Simulation summary

DFT-HSE06 run on SrF3 [Cmcm] finished: size of the largest magnetic moment inside any fluorine atomic sphere = 0.47 μB
DFT-HSE06 run on RaCr(PO4)2 [C2/m] finished: size of the largest magnetic moment inside any chromium atomic sphere = 1.72 μB
DFT-HSE06 run on RbTiVBr6 [C2/c] finished: size of the largest magnetic moment inside any vanadium atomic sphere = 2.58 μB, size of the largest magnetic moment inside any titanium atomic sphere = 0.89 μB
DFT-HSE06 run on CaMnGe2O7 [C2] finished: size of the largest magnetic moment inside any manganese atomic sphere = 2.62 μB